First-principles data

At the DFT (r2SCAN) level, trigonal C2 K2 Pt1 (space group P-3m1) (600 K) shows a lattice thermal conductivity along the a axis within a single 100 nm grain of 0.84 W m-1 K-1, an intragrain lattice thermal conductivity along b for a grain size of 100 nm of 0.84 W m-1 K-1 and a κL along c in a single 100 nm grain of 8.0 W m-1 K-1. According to r2SCAN+U, monoclinic Mg2 O8 V3 (space group C2/m) (300 K) has a lattice thermal conductivity along the a axis within a single 100 nm grain of 3.9 W m-1 K-1, an intragrain lattice thermal conductivity along b for a grain size of 100 nm of 4.8 W m-1 K-1 and a κL along c in a single 100 nm grain of 6.0 W m-1 K-1. According to r2SCAN+rVV10, orthorhombic Ca1 Mg1 P2 Sr1 (space group Cmc21) (300 K) has a lattice thermal conductivity along the a axis within a single 100 nm grain of 3.1 W m-1 K-1, an intragrain lattice thermal conductivity along b for a grain size of 100 nm of 1.6 W m-1 K-1 and a κL along c in a single 100 nm grain of 2.4 W m-1 K-1. According to DFT (r2SCAN), SrMgO2 (space group Pnma) (at 300 K) has a lattice thermal conductivity along the a axis within a single 100 nm grain of 4.9 W m-1 K-1, an intragrain lattice thermal conductivity along b for a grain size of 100 nm of 7.4 W m-1 K-1 and a κL along c in a single 100 nm grain of 3.5 W m-1 K-1. According to DFT (r2SCAN), orthorhombic Cu1 Mg1 O4 Rh1 (space group Imma) (300 K) has a lattice thermal conductivity along the a axis within a single 100 nm grain of 8.4 W m-1 K-1, an intragrain lattice thermal conductivity along b for a grain size of 100 nm of 12 W m-1 K-1 and a κL along c in a single 100 nm grain of 8.3 W m-1 K-1. According to DFT (r2SCAN), trigonal Ca1 Mg2 S3 (space group P-3m1) (600 K) has a lattice thermal conductivity along the a axis within a single 100 nm grain of 3.4 W m-1 K-1, an intragrain lattice thermal conductivity along b for a grain size of 100 nm of 3.4 W m-1 K-1 and a κL along c in a single 100 nm grain of 3.3 W m-1 K-1. According to DFT (r2SCAN), CuMg2GaS4 (space group I-42m) (at 600 K) has a lattice thermal conductivity along the a axis within a single 100 nm grain of 2.2 W m-1 K-1, an intragrain lattice thermal conductivity along b for a grain size of 100 nm of 2.2 W m-1 K-1 and a κL along c in a single 100 nm grain of 1.7 W m-1 K-1. At the DFT (r2SCAN) level, scheelite DyVO4 (300 K) shows a lattice thermal conductivity along the a axis within a single 100 nm grain of 4.8 W m-1 K-1, an intragrain lattice thermal conductivity along b for a grain size of 100 nm of 4.8 W m-1 K-1 and a κL along c in a single 100 nm grain of 4.0 W m-1 K-1. According to DFT (r2SCAN), olivine-type NaEuGeO4 (600 K) has a lattice thermal conductivity along the a axis within a single 100 nm grain of 1.4 W m-1 K-1, an intragrain lattice thermal conductivity along b for a grain size of 100 nm of 1.9 W m-1 K-1 and a κL along c in a single 100 nm grain of 1.6 W m-1 K-1. According to r2SCAN+rVV10, orthorhombic Cd1 Cs1 Te3 Tm1 (space group Cmcm) (300 K) has a lattice thermal conductivity along the a axis within a single 100 nm grain of 1.3 W m-1 K-1, an intragrain lattice thermal conductivity along b for a grain size of 100 nm of 0.38 W m-1 K-1 and a κL along c in a single 100 nm grain of 0.98 W m-1 K-1. At the DFT (r2SCAN) level, NaLi2LaP2 (space group P-3m1) (at 600 K) shows a lattice thermal conductivity along the a axis within a single 100 nm grain of 1.4 W m-1 K-1, an intragrain lattice thermal conductivity along b for a grain size of 100 nm of 1.4 W m-1 K-1 and a κL along c in a single 100 nm grain of 0.76 W m-1 K-1. According to DFT (r2SCAN), monoclinic La2 O6 Sc1 Y1 (space group P21/c) (600 K) has a lattice thermal conductivity along the a axis within a single 100 nm grain of 1.4 W m-1 K-1, an intragrain lattice thermal conductivity along b for a grain size of 100 nm of 1.3 W m-1 K-1 and a κL along c in a single 100 nm grain of 1.4 W m-1 K-1. According to DFT (r2SCAN), monoclinic Ca2 F8 Si1 (space group C2/m) (600 K) has a lattice thermal conductivity along the a axis within a single 100 nm grain of 1.9 W m-1 K-1, an intragrain lattice thermal conductivity along b for a grain size of 100 nm of 1.6 W m-1 K-1 and a κL along c in a single 100 nm grain of 2.5 W m-1 K-1. At the r2SCAN+rVV10 level, BaCaZnBi2 (space group Cmc21) (at 300 K) shows a lattice thermal conductivity along the a axis within a single 100 nm grain of 1.5 W m-1 K-1, an intragrain lattice thermal conductivity along b for a grain size of 100 nm of 1.1 W m-1 K-1 and a κL along c in a single 100 nm grain of 0.90 W m-1 K-1. At the r2SCAN+U+rVV10 level, CsNiCl3 (space group P63/mmc) (at 300 K) shows a lattice thermal conductivity along the a axis within a single 100 nm grain of 0.75 W m-1 K-1, an intragrain lattice thermal conductivity along b for a grain size of 100 nm of 0.75 W m-1 K-1 and a κL along c in a single 100 nm grain of 3.5 W m-1 K-1. According to DFT (r2SCAN), LaS2 (space group Pnma) (at 600 K) has a lattice thermal conductivity along the a axis within a single 100 nm grain of 1.3 W m-1 K-1, an intragrain lattice thermal conductivity along b for a grain size of 100 nm of 1.1 W m-1 K-1 and a κL along c in a single 100 nm grain of 1.4 W m-1 K-1.